Calculated properties

compound, method, remark, result
monolayer WSe2/TaSe2 interface, r2SCAN+rVV10, -, work of separation without relaxation 0.306 J m-2; monolayer–substrate separation 3.442 Å; contact work function 5.621 eV; vacuum-level shift ΔE_vac upon sheet adsorption -0.316 eV
monolayer ZrSe2/Pt(111) interface, r2SCAN+rVV10, the sheet didn't stay whole, work of separation without relaxation 1.374 J m-2; monolayer–substrate separation 2.414 Å; contact work function 5.832 eV; vacuum-level shift ΔE_vac upon sheet adsorption -0.710 eV
monolayer WSe2 on Sc(10-10), r2SCAN+rVV10, the sheet didn't stay whole, work of separation without relaxation 2.35 J m-2; contact work function 3.68 eV; vacuum-level shift ΔE_vac upon sheet adsorption 0.624 eV
monolayer α-In2Se3 (tetrahedral In down)/TiTe2 interface, r2SCAN+rVV10, -, work of separation without relaxation 0.232 J m-2; monolayer–substrate separation 3.596 Å; contact work function 4.994 eV; vacuum-level shift ΔE_vac upon sheet adsorption 1.302 eV
monolayer MoSi2N4/TiSe2 interface, r2SCAN+rVV10, -, work of separation without relaxation 0.297 J m-2; monolayer–substrate separation 3.37 Å; contact work function 5.444 eV; vacuum-level shift ΔE_vac upon sheet adsorption -0.161 eV
monolayer MoSi2N4/Cd(0001) interface, r2SCAN+rVV10, -, work of separation without relaxation 0.399 J m-2; monolayer–substrate separation 3.31 Å; contact work function 3.92 eV; vacuum-level shift ΔE_vac upon sheet adsorption -0.373 eV
monolayer WSi2N4/TiS2 interface, r2SCAN+rVV10, -, work of separation without relaxation 0.306 J m-2; monolayer–substrate separation 3.31 Å; contact work function 5.91 eV; vacuum-level shift ΔE_vac upon sheet adsorption -0.713 eV
monolayer TiS3/Ru(0001) interface, r2SCAN+rVV10, the sheet didn't stay whole, work of separation without relaxation 2.917 J m-2; monolayer–substrate separation 2.156 Å; contact work function 5.250 eV; vacuum-level shift ΔE_vac upon sheet adsorption -0.313 eV
monolayer SnS/Fe(110) interface, r2SCAN+rVV10, the sheet didn't stay whole, work of separation without relaxation 3.24 J m-2; monolayer–substrate separation 2.41 Å; contact work function 5.04 eV; vacuum-level shift ΔE_vac upon sheet adsorption -0.199 eV
monolayer InSe/WSi2(110) interface, r2SCAN+rVV10, the sheet didn't stay whole, work of separation without relaxation 1.107 J m-2; monolayer–substrate separation 2.608 Å; contact work function 4.247 eV
monolayer WSSe (Se side down)/ZrSiS interface, r2SCAN+rVV10, -, work of separation without relaxation 0.294 J m-2; monolayer–substrate separation 3.40 Å; contact work function 4.863 eV; vacuum-level shift ΔE_vac upon sheet adsorption 0.708 eV
monolayer GaTe on Pd(100), r2SCAN+rVV10, -, work of separation without relaxation 1.62 J m-2; monolayer–substrate separation 2.24 Å; contact work function 5.16 eV; vacuum-level shift ΔE_vac upon sheet adsorption -0.672 eV
monolayer ZrS3/W(110) interface, r2SCAN+rVV10, the sheet didn't stay whole, work of separation without relaxation 4.284 J m-2; monolayer–substrate separation 1.894 Å; contact work function 4.996 eV; vacuum-level shift ΔE_vac upon sheet adsorption -0.276 eV
monolayer SnO on TiSe2, r2SCAN+rVV10, -, work of separation without relaxation 0.237 J m-2; monolayer–substrate separation 3.527 Å; contact work function 5.519 eV; vacuum-level shift ΔE_vac upon sheet adsorption -0.356 eV
monolayer ZrSe2 on Os(10-10), r2SCAN+rVV10, -, work of separation without relaxation 1.379 J m-2; monolayer–substrate separation 2.289 Å; contact work function 5.242 eV; vacuum-level shift ΔE_vac upon sheet adsorption -0.219 eV
monolayer WS2/Os(10-10) interface, r2SCAN+rVV10, -, work of separation without relaxation 1.641 J m-2; monolayer–substrate separation 2.278 Å; contact work function 5.198 eV; vacuum-level shift ΔE_vac upon sheet adsorption -0.525 eV